BaHfO₆SnSr in I4̄, #82 by DFT (PBE) -> unit-cell volume 288.8 Å³, number of formula units Z 2
CoGaMnTa in F4̄3m, #216 by HSE06 hybrid DFT -> unit-cell volume 203.9 Å³, number of formula units Z 4, volume per atom 12.74 Å³
NbO₄Ti in Cmmm, #65 by PET-MAD-S 1.6 (machine-learned potential) -> volume of the unit cell 133.1 Å³, number of formula units Z 2
Hf₂InLiO₆ in Pmm2, #25 by MACE-MPA-0 (machine-learned potential) -> cell volume 146.2 Å³, number of formula units Z 1, volume per atom 14.62 Å³
BiCo₂Se₅Y in P1, #1 by r2SCAN+rVV10 -> conventional cell volume (Z = 2) 430.7 Å³
Sb₂TiV₅ in P4̄m2, #115 by DFT (PBEsol) -> volume of the conventional unit cell (Z = 1) 118.9 Å³
Ni2AuAl in P4/mmm by rSCAN -> conventional cell volume 50.91 Å³, number of atoms in the cell 4, volume per atom 12.73 Å³
BZr₂ in I4/mcm, #140 by r2SCAN meta-GGA -> unit cell volume (12 atoms) 198.0 Å³
O₂Pd in P3̄m1, #164 by r2SCAN+D3(BJ) -> unit cell volume 33.69 Å³, number of atoms in the cell 3
Fe4Ni3Pt in I4/mmm by MACE-MPA-0 (machine-learned potential) -> unit cell volume (16 atoms) 194.4 Å³
Cu₂K₃S₃ in P6̄2m, #189 by r2SCAN meta-GGA -> unit cell volume 193.3 Å³, number of atoms in the cell 8
GaInNa₂Se₄ in I4̄, #82 by r2SCAN meta-GGA -> volume of the unit cell 454.1 Å³, number of formula units Z 2
LaAgF4 in P4/mmm by PET-MAD-S 1.6 (machine-learned potential) -> unit-cell volume (Z = 1) 94.92 Å³, volume per atom 15.82 Å³
RhTa₄ in I4/m, #87 by DFT (PBEsol) -> unit cell volume (10 atoms) 167.7 Å³, volume per atom 16.77 Å³
CoFe₂Ni in Imm2, #44 by PET-OMat-S (machine-learned potential) -> volume of the unit cell (Z = 2) 89.95 Å³
AgAuSe in C2/m, #12 by r2SCAN meta-GGA -> volume of the unit cell 1060 Å³, number of atoms in the cell 48
P₂Se₅ in Fdd2, #43 by DFT (PBEsol) -> unit cell volume 1573 Å³, number of atoms in the cell 56
Cd3BeS2Te2 in Pm by DFT (PBEsol) -> cell volume 209.6 Å³, number of formula units Z 1
Sn3S3Se2Te in P3m1 by r2SCAN+D3(BJ) -> volume of the conventional unit cell 229.7 Å³, number of formula units Z 1, volume per atom 25.53 Å³
CuLa₃ in P4/mmm, #123 by r2SCAN+D4 -> unit-cell volume 120.0 Å³, number of formula units Z 1, volume per atom 30.01 Å³
ε-FeSi in P2₁3, #198 by HSE06 hybrid DFT -> unit cell volume (8 atoms) 84.18 Å³
marcasite-type FeP2 in Pnnm by PET-OMat-S (machine-learned potential) -> unit cell volume 76.08 Å³, number of atoms in the cell 6
AgCaIn₂ in R3m, #160 by HSE06 hybrid DFT -> cell volume V (hexagonal axes) 321.9 Å³, number of formula units Z 3
RbGdSeS in P2/m by DFT (PBEsol) -> cell volume V 229.4 Å³, number of atoms in the cell 8
CaS₂Y in C2/m, #12 by PET-OMat-S (machine-learned potential) -> volume of the unit cell (8 atoms) 175.9 Å³
Co₃Cu₂Ti₂ in R3m, #160 by EAM (force field) -> cell volume V (hexagonal axes, 21 atoms) 280.0 Å³, volume per atom 13.33 Å³
RbAu4Ga4 in I4/m by r2SCAN meta-GGA -> unit-cell volume (Z = 2) 388.1 Å³
AlMo₅NbPt in Pmm2, #25 by PET-MAD-S 1.6 (machine-learned potential) -> volume of the conventional unit cell (Z = 1) 125.0 Å³, volume per atom 15.63 Å³
W3Mn in R-3m by DFT (PBEsol) -> unit cell volume (hexagonal axes) 176.0 Å³, number of formula units Z 3
ScAgZnAl in F-43m by TM -> volume of the unit cell 266.8 Å³, number of atoms in the cell 16
Rb2Cu2TiSe4 in P42/mcm by DFT (PBE) -> volume of the unit cell (18 atoms) 479.3 Å³
TiV₅ in P2/m, #10 by BEEF-vdW -> unit-cell volume (Z = 1) 84.36 Å³